When a Li–Mg defect pair (Li_{i}–Mg_{Ga}) in ZB AsGa is calculated with HSE06, the binding energy (positive if they attract) (Fermi level at the valence band's top) is 0.36 eV, the binding energy (positive if they attract) (Fermi level at mid-gap) is 0.36 eV, the binding energy (positive if they attract) (Fermi level at the conduction band's bottom) is 0.36 eV and the binding energy (positive if they attract) (between neutral defects) is 1.71 eV. We ran r2SCAN on Ta on Sn's site next to interstitial H in rutile SnO2 [P42/mnm] and found that its binding energy (positive if they attract) (Ta_Sn(+1) + H_i(+1) → Ta_Sn–H_i(+2)) is -0.32 eV. We ran r2SCAN on a Sn–Ca defect pair (Sn_{Hf}–Ca_{Hf}) in monoclinic HfO2 and found that its binding energy (positive if they attract) (Ca_Hf(-2) + Sn_Hf(0) → Ca_Hf–Sn_Hf(-2)) is 0.09 eV. When a K–C defect pair (K_{i}–C_{Si}) in alpha-quartz O2Si [P3221] is calculated with PBE0, the binding energy (positive if they attract) (C_Si(+1) + K_i(+1) → C_Si–K_i(+2)) is 0.09 eV and the binding energy (positive if they attract) (C_Si(0) + K_i(+1) → C_Si–K_i(+1)) is 0.25 eV. When a H–vacancy defect pair (H_{i}–v_{O}) in cuprite (Cu2O) is calculated with r2SCAN (remark: the atom fills the vacancy), the binding energy (positive if they attract) (v_O(0) + H_i(+1) → v_O–H_i(+1)) is 0.47 eV. When a vacancy–Hf defect pair (v_{Zr}–Hf_{Zr}) in monoclinic O2Zr [P21/c] is calculated with r2SCAN (remark: Hf_Zr–v_Zr can rearrange into a lower defect; v_Zr can rearrange into a lower defect), the binding energy (positive if they attract) (Hf_Zr(0) + v_Zr(-4) → Hf_Zr–v_Zr(-4)) is 0.08 eV. When As on Si's site next to interstitial O in zinc-blende SiGe [F-43m] (an ordered alloy) is calculated with HSE06 (remark: As_Si–O_i(+1) can rearrange into a lower defect), the binding energy (positive if they attract) (Fermi level at the valence band's top) is 0.09 eV, the binding energy (positive if they attract) (Fermi level at mid-gap) is 0.09 eV, the binding energy (positive if they attract) (Fermi level at the conduction band's bottom) is 0.09 eV and the binding energy (positive if they attract) (between neutral defects) is 0.09 eV. When a Ga–C defect pair (Ga_{Si}–C_{Si}) in 4H-CSi is calculated with HSE06, the binding energy (positive if they attract) (Fermi level at the valence band's top) is 0.29 eV, the binding energy (positive if they attract) (Fermi level at mid-gap) is 0.07 eV, the binding energy (positive if they attract) (Fermi level at the conduction band's bottom) is 0.07 eV and the binding energy (positive if they attract) (between neutral defects) is 0.29 eV. We ran HSE06 on a Si–N defect pair (Si_{Sc}–N_{O}) in cubic O3Sc2 [Ia-3] (remark: N_O–Si_Sc(+6) may not be converged; the host may rearrange around N_O–Si_Sc(+6)) and found that its binding energy (positive if they attract) (Fermi level at the host's own trapped hole's level) is 0.98 eV. We ran HSE06 on C on N's site next to Si on Ga's site in wurtzite GaN [P63mc] (remark: the host may rearrange around C_N(+3)) and found that its binding energy (positive if they attract) (Fermi level at the valence band's top) is -0.13 eV. When a vacancy–La defect pair (v_{O}–La_{Zr}) in ordered Hf0.5Zr0.5O2 [Pc] (an ordered alloy) is calculated with HSE06 (remark: the host may rearrange around La_Zr(+2)), the binding energy (positive if they attract) (Fermi level at the host's own trapped hole's level) is 0.59 eV. We ran PBE0 on an O–Ge defect pair (O_{N}–Ge_{Si}) in beta-N4Si3 (remark: the host may rearrange around Ge_Si–O_N(-3); some electrons of Ge_Si–O_N(-3) may be the host's own; the host may rearrange around O_N(-1)) and found that its binding energy (positive if they attract) (Ge_Si(-2) + O_N(-1) → Ge_Si–O_N(-3)) is 0.23 eV.